## Cd2ZnO3 (Imm2), interstitial Cd
DD-RSH-CAM results
remark: further charges may be stable
ε(2+/1+) − E_v: 1.74 eV
E_c − ε(2+/1+): 0.04 eV
ε(1+/0) − E_v: 1.77 eV
E_c − ε(1+/0): 0.01 eV

## MgNiIrSn (F-43m)
r²SCAN results
lightness in the CIE L*a*b* color space: 74
CIELAB a*: 1
CIE 1976 b* coordinate: 3
CIELAB chroma C*: 4

## PtMo₃ (Pm3̄n), same cell size and shape as Nb₃Pt
MS0 results
remark: doubtful: the average over energy may be far from the value at the Fermi level itself, and can even change the other way
electronic DOS in a window of about ±0.2 eV centered on the Fermi energy: 1.192 states/eV per atom

## OsInCa₂O₆ (P2₁/c)
r²SCAN results
V_zz(Ca): -2.58 ×10²¹ V/m²
Ca-site field-gradient asymmetry parameter: 0.36
absolute value of the nuclear quadrupole coupling constant of calcium: 2.55 MHz
maximum calcium nuclear quadrupole resonance (NQR) frequency: 0.539 MHz
V_zz(In): -2.46 ×10²¹ V/m²
In-site field-gradient asymmetry parameter: 0.54

## Y10ZnIn (I4/mmm)
r²SCAN results
electronic DOS in a window of about ±0.4 eV centered on the Fermi energy: 1.344 states/eV per atom
frequency of the highest optical mode at Γ in the computed cell: 164.5 cm^-1
mixing enthalpy with respect to P4/mmm Y₅Zn and P4/mmm Y₅In: 9.297 meV/atom

## Ru₂VSi (Fm3̄m), 2.5 GPa
HSE results
remark: not the ground state
calculated VBM–CBM gap: 0.00 eV

## Al₅Ni₂Ta (I4/mmm), 6 GPa
r²SCAN results
electronic DOS in a window of about ±0.2 eV centered on the Fermi energy: 0.260 states/eV per atom
Voigt–Reuss–Hill shear modulus: 107.8 GPa
polycrystalline Young's modulus (Hill): 269.2 GPa
second-order elastic constant C11: 315.8 GPa
second-order elastic constant C12: 89.71 GPa
second-order elastic constant C13: 129.5 GPa

## Zn₅Pt₅Sr₂ (Pmmm)
r²SCAN results
volume: 18.3 Å³/atom

## MnInMoF6 (P-31c)
r²SCAN+U results
remark: without LO-TO splitting
top zone-centre optical mode: 494 cm^-1

## tetragonal Hf₃Te₂ (001)/tetragonal LaOBr (001) interface
r²SCAN+rVV10 results
remark: this method failed a lab check: work of separation
work of separation W_sep: 0.231 J m-2

## AgLiKBr₃ (P2₁/m)
HSE results
calculated E_g (direct): 3.89 eV
calculated energy gap including spin-orbit interaction: 3.87 eV

## CoFe₂Re₂WP₃ (Pnma), (021) slab
r²SCAN results
surface formation energy: 2.27 J m-2